DFT results

Calculations on triclinic ZnNi₉O₁₀ [P-1] with derived from displacements and Berry phases for the dielectric response (r2SCAN+U) yield a lowest polar phonon frequency of 165 1/cm.